{"compound": "Rb2KCu3As2", "space_group": "R-3m", "method": "DFT-HSE06", "theoretical widest gap near the Fermi level [eV]": 2.106, "theoretical gap between filled and empty levels [eV]": 2.106}